Simulation summary

| Crystal | Symmetry | System | Method | Cutoff frequency for 50% of the phonon heat transport [1/cm] | Cutoff frequency for 90% of the phonon heat transport [1/cm] |
|---|---|---|---|---|---|
| Ca11Fe2N10 | Cm | at 300 K | r2SCAN meta-GGA | 57 | 182 |